Simulation summary

Q: What does HSE06 with spin–orbit coupling give for CB electrons in TiSiO4 (F-43m)?
A: The maximum PF/τ at 300 K is 18 ×10¹⁰ W/(m K² s), the maximum PF/τ at 600 K is 29 ×10¹⁰ W/(m K² s) and the maximum PF/τ at 900 K is 31 ×10¹⁰ W/(m K² s).

Task: estimate the HSE06 with spin–orbit coupling result for valence-band holes in Te4O9 (R-3).
Answer: maximum PF/τ at 300 K 16 ×10¹⁰ W/(m K² s), maximum PF/τ at 600 K 25 ×10¹⁰ W/(m K² s) and maximum PF/τ at 900 K 28 ×10¹⁰ W/(m K² s)

Q: What does r2SCAN with spin–orbit coupling give for electrons in CuGeSiP3 (Cm) (remark: The undoped crystal's own electrons and holes change the coefficient by 10 μV/K or more up to 10²⁰ per cm³ at 300 K, up to 10²⁰ at 600 K and up to 10²⁰ at 900 K, and the second set's often at heavier doping and lower temperature too. Those values hang on the overlap, and on giving electrons and holes the same relaxation time. r2SCAN can close a real gap. HSE06 gives these bands a gap of 0.37 eV)?
A: The maximum PF/τ at 300 K is 11 ×10¹⁰ W/(m K² s), the maximum PF/τ at 600 K is 41 ×10¹⁰ W/(m K² s) and the maximum PF/τ at 900 K is 79 ×10¹⁰ W/(m K² s).

Task: estimate the HSE06 with spin–orbit coupling result for valence-band holes in Cu2Ba2TeSF2 (P4mm).
Answer: maximum PF/τ at 300 K 5.6 ×10¹⁰ W/(m K² s), maximum PF/τ at 600 K 18 ×10¹⁰ W/(m K² s) and maximum PF/τ at 900 K 33 ×10¹⁰ W/(m K² s)

Task: estimate the r2SCAN with spin–orbit coupling result for CB electrons in yavapaiite-type SrGeP2O8 (C2/m).
Answer: maximum PF/τ at 300 K 6.9 ×10¹⁰ W/(m K² s), maximum PF/τ at 600 K 20 ×10¹⁰ W/(m K² s) and maximum PF/τ at 900 K 33 ×10¹⁰ W/(m K² s)

Q: What does r2SCAN with spin–orbit coupling give for CB electrons in BiAl2As (I-42d) (remark: The undoped crystal's own electrons and holes change the coefficient by 10 μV/K or more up to 10¹⁸ per cm³ at 900 K, and the second set's often at heavier doping and lower temperature too. Those values hang on the gap, and on giving electrons and holes the same relaxation time. r2SCAN usually makes a gap too narrow. HSE06 gives these bands a gap of 1.08 eV)?
A: The maximum PF/τ at 300 K is 11 ×10¹⁰ W/(m K² s), the maximum PF/τ at 600 K is 41 ×10¹⁰ W/(m K² s) and the maximum PF/τ at 900 K is 81 ×10¹⁰ W/(m K² s).

Q: What does HSE06 with spin–orbit coupling give for CB electrons in ZrHfSr2O6 (Fm-3m)?
A: The maximum PF/τ at 300 K is 9.5 ×10¹⁰ W/(m K² s), the maximum PF/τ at 600 K is 33 ×10¹⁰ W/(m K² s) and the maximum PF/τ at 900 K is 65 ×10¹⁰ W/(m K² s).

Q: What does r2SCAN with spin–orbit coupling give for electrons in SrAl2S4 (Fddd)?
A: The maximum PF/τ at 300 K is 7.0 ×10¹⁰ W/(m K² s), the maximum PF/τ at 600 K is 17 ×10¹⁰ W/(m K² s) and the maximum PF/τ at 900 K is 23 ×10¹⁰ W/(m K² s).

Q: What does HSE06 with spin–orbit coupling give for electrons in Sr2SeS (P4/mmm)?
A: The maximum PF/τ at 300 K is 10 ×10¹⁰ W/(m K² s), the maximum PF/τ at 600 K is 28 ×10¹⁰ W/(m K² s) and the maximum PF/τ at 900 K is 51 ×10¹⁰ W/(m K² s).

Q: What does HSE06 with spin–orbit coupling give for CB electrons in ZnCdMg2S4 (I-42m)?
A: The maximum PF/τ at 300 K is 2.0 ×10¹⁰ W/(m K² s), the maximum PF/τ at 600 K is 5.4 ×10¹⁰ W/(m K² s) and the maximum PF/τ at 900 K is 9.7 ×10¹⁰ W/(m K² s).

Q: What does HSE06 with spin–orbit coupling give for CB electrons in HgAg2GeSe2S2 (Fmm2)?
A: The maximum PF/τ at 900 K with a Seebeck coefficient of at least 100 μV/K in magnitude is 6.7 ×10¹⁰ W/(m K² s).

Task: estimate the r2SCAN with spin–orbit coupling result for holes in Sc2TeSe2 (Immm) (remark: The undoped crystal's own electrons and holes change the coefficient by 10 μV/K or more up to 10¹⁸ per cm³ at 900 K, and the second set's often at heavier doping and lower temperature too. Those values hang on the gap, and on giving electrons and holes the same relaxation time. r2SCAN usually makes a gap too narrow. HSE06 gives these bands a gap of 1.16 eV).
Answer: maximum PF/τ at 300 K with a Seebeck coefficient of at least 100 μV/K in magnitude 2.3 ×10¹⁰ W/(m K² s) and maximum PF/τ at 600 K with a Seebeck coefficient of at least 100 μV/K in magnitude 21 ×10¹⁰ W/(m K² s)

Task: estimate the HSE06 with spin–orbit coupling result for CB electrons in La2CaB10O19 (C2) (remark: The electrons are so heavy that they may hop rather than move in bands, which the calculation assumes).
Answer: maximum PF/τ at 300 K 3.3 ×10¹⁰ W/(m K² s), maximum PF/τ at 600 K 2.7 ×10¹⁰ W/(m K² s) and maximum PF/τ at 900 K 2.3 ×10¹⁰ W/(m K² s)

Task: estimate the HSE06 with spin–orbit coupling result for valence-band holes in Se2S (P1).
Answer: maximum PF/τ at 300 K 13 ×10¹⁰ W/(m K² s), maximum PF/τ at 600 K 28 ×10¹⁰ W/(m K² s) and maximum PF/τ at 900 K 36 ×10¹⁰ W/(m K² s)

Q: What does r2SCAN with spin–orbit coupling give for CB electrons in Nb2SrKO6F (Immm)?
A: The maximum PF/τ at 300 K is 9.9 ×10¹⁰ W/(m K² s), the maximum PF/τ at 600 K is 20 ×10¹⁰ W/(m K² s) and the maximum PF/τ at 900 K is 29 ×10¹⁰ W/(m K² s).

Task: estimate the r2SCAN with spin–orbit coupling result for CB electrons in monoclinic SnLi2O3.
Answer: maximum PF/τ at 300 K 2.8 ×10¹⁰ W/(m K² s), maximum PF/τ at 600 K 7.7 ×10¹⁰ W/(m K² s) and maximum PF/τ at 900 K 14 ×10¹⁰ W/(m K² s)

Q: What does r2SCAN with spin–orbit coupling give for electrons in CaAl2O4 (P21/c)?
A: The maximum PF/τ at 300 K is 2.7 ×10¹⁰ W/(m K² s), the maximum PF/τ at 600 K is 7.6 ×10¹⁰ W/(m K² s) and the maximum PF/τ at 900 K is 14 ×10¹⁰ W/(m K² s).

Q: What does r2SCAN with spin–orbit coupling give for valence-band holes in PbCs2O3 (Cmcm) (remark: The holes are so heavy that they may hop rather than move in bands, which the calculation assumes)?
A: The maximum PF/τ at 300 K is 7.5 ×10¹⁰ W/(m K² s), the maximum PF/τ at 600 K is 9.6 ×10¹⁰ W/(m K² s) and the maximum PF/τ at 900 K is 10 ×10¹⁰ W/(m K² s).

Q: What does r2SCAN with spin–orbit coupling give for CB electrons in C7H6CuIN4 (C2) (remark: The electrons are so heavy that they may hop rather than move in bands, which the calculation assumes)?
A: The maximum PF/τ at 300 K is 8.3 ×10¹⁰ W/(m K² s), the maximum PF/τ at 600 K is 7.3 ×10¹⁰ W/(m K² s) and the maximum PF/τ at 900 K is 6.1 ×10¹⁰ W/(m K² s).

Task: estimate the HSE06 with spin–orbit coupling result for valence-band holes in C9H6O7Sr (P-1).
Answer: maximum PF/τ at 300 K 9.1 ×10¹⁰ W/(m K² s), maximum PF/τ at 600 K 11 ×10¹⁰ W/(m K² s) and maximum PF/τ at 900 K 10 ×10¹⁰ W/(m K² s)

Task: estimate the r2SCAN with spin–orbit coupling result for CB electrons in MgAg2O4 (I41/a) (remark: The undoped crystal's own electrons and holes change the coefficient by 10 μV/K or more up to 10¹⁸ per cm³ at 900 K, and the second set's often at heavier doping and lower temperature too. Those values hang on the gap, and on giving electrons and holes the same relaxation time. r2SCAN usually makes a gap too narrow).
Answer: maximum PF/τ at 300 K 5.8 ×10¹⁰ W/(m K² s), maximum PF/τ at 600 K 18 ×10¹⁰ W/(m K² s) and maximum PF/τ at 900 K 29 ×10¹⁰ W/(m K² s)

Task: estimate the HSE06 with spin–orbit coupling result for holes in NaBaIrH6 (F-43m) (remark: The holes are so heavy that they may hop rather than move in bands, which the calculation assumes).
Answer: maximum PF/τ at 300 K 3.6 ×10¹⁰ W/(m K² s), maximum PF/τ at 600 K 2.1 ×10¹⁰ W/(m K² s) and maximum PF/τ at 900 K 1.5 ×10¹⁰ W/(m K² s)

Task: estimate the r2SCAN with spin–orbit coupling result for CB electrons in LaCa3P2N (Immm) (remark: The undoped crystal's own electrons and holes change the coefficient by 10 μV/K or more up to 10¹⁸ per cm³ at 900 K, and the second set's often at heavier doping and lower temperature too. Those values hang on the gap, and on giving electrons and holes the same relaxation time. r2SCAN usually makes a gap too narrow. HSE06 gives these bands a gap of 1.41 eV).
Answer: maximum PF/τ at 300 K with a Seebeck coefficient of at least 100 μV/K in magnitude 3.4 ×10¹⁰ W/(m K² s), maximum PF/τ at 600 K with a Seebeck coefficient of at least 100 μV/K in magnitude 10 ×10¹⁰ W/(m K² s) and maximum PF/τ at 900 K with a Seebeck coefficient of at least 100 μV/K in magnitude 27 ×10¹⁰ W/(m K² s)

Q: What does HSE06 with spin–orbit coupling give for valence-band holes in K2CdSe2O6 (R-3m) (remark: The holes are so heavy that they may hop rather than move in bands, which the calculation assumes)?
A: The maximum PF/τ at 300 K is 11 ×10¹⁰ W/(m K² s), the maximum PF/τ at 600 K is 11 ×10¹⁰ W/(m K² s) and the maximum PF/τ at 900 K is 11 ×10¹⁰ W/(m K² s).

Q: What does HSE06 with spin–orbit coupling give for CB electrons in tetragonal MoBaO4?
A: The maximum PF/τ at 300 K is 15 ×10¹⁰ W/(m K² s), the maximum PF/τ at 600 K is 25 ×10¹⁰ W/(m K² s) and the maximum PF/τ at 900 K is 26 ×10¹⁰ W/(m K² s).

Task: estimate the HSE06 with spin–orbit coupling result for valence-band holes in RuNiZr2Sb2 (I-42d).
Answer: maximum PF/τ at 300 K with a Seebeck coefficient of at least 100 μV/K in magnitude 11 ×10¹⁰ W/(m K² s)

Q: What does r2SCAN with spin–orbit coupling give for valence-band holes in InF3 (Pm-3m)?
A: The maximum PF/τ at 300 K is 54 ×10¹⁰ W/(m K² s), the maximum PF/τ at 600 K is 74 ×10¹⁰ W/(m K² s) and the maximum PF/τ at 900 K is 81 ×10¹⁰ W/(m K² s).

Q: What does HSE06 with spin–orbit coupling give for valence-band holes in In4SeS5 (Pmmn)?
A: The maximum PF/τ at 300 K is 8.1 ×10¹⁰ W/(m K² s), the maximum PF/τ at 600 K is 19 ×10¹⁰ W/(m K² s) and the maximum PF/τ at 900 K is 28 ×10¹⁰ W/(m K² s).

Q: What does r2SCAN with spin–orbit coupling give for valence-band holes in SnHg2SiP4 (I-4) (remark: The undoped crystal's own electrons and holes change the coefficient by 10 μV/K or more up to 10¹⁸ per cm³ at 900 K, and the second set's often at heavier doping and lower temperature too. Those values hang on the gap, and on giving electrons and holes the same relaxation time. r2SCAN usually makes a gap too narrow. HSE06 gives these bands a gap of 1.17 eV)?
A: The maximum PF/τ at 300 K is 16 ×10¹⁰ W/(m K² s), the maximum PF/τ at 600 K is 46 ×10¹⁰ W/(m K² s) and the maximum PF/τ at 900 K is 73 ×10¹⁰ W/(m K² s).

Task: estimate the HSE06 with spin–orbit coupling result for CB electrons in BeZnS2 (P-4m2).
Answer: maximum PF/τ at 300 K 9.1 ×10¹⁰ W/(m K² s), maximum PF/τ at 600 K 27 ×10¹⁰ W/(m K² s) and maximum PF/τ at 900 K 49 ×10¹⁰ W/(m K² s)

Task: estimate the r2SCAN with spin–orbit coupling result for valence-band holes in Sr5BaS6 (C2/m).
Answer: maximum PF/τ at 300 K 14 ×10¹⁰ W/(m K² s), maximum PF/τ at 600 K 37 ×10¹⁰ W/(m K² s) and maximum PF/τ at 900 K 53 ×10¹⁰ W/(m K² s)

Q: What does r2SCAN with spin–orbit coupling give for CB electrons in Ba2SiS4 (Pnma)?
A: The maximum PF/τ at 300 K is 9.7 ×10¹⁰ W/(m K² s) and the maximum PF/τ at 600 K is 18 ×10¹⁰ W/(m K² s).